Calculations on cubic Mn3Cr2Ge3O12 [Ia-3d, No. 230] with r2SCAN+U, quasi-harmonic to first order yield an αV/3 (300 K, r2SCAN+U) of 9.9 ×10⁻⁶ K⁻¹, an average linear CTE (300–1000 K, r2SCAN+U) of 11.3 ×10⁻⁶ K⁻¹, an average Grüneisen parameter at 300 K (r2SCAN+U) of 1.55 and an isochoric thermal pressure coefficient γV at 300 K from r2SCAN with a Hubbard U correction of 4.35 MPa/K.